Calculated properties

When LaCr(PO4)2 (space group P-3) is calculated with r²SCAN+SOC, the magnetic anisotropy constant is -0.057 MJ/m³, the magnetic anisotropy energy is -0.051 meV per magnetic atom and the spin magnetisation is 0.24 T.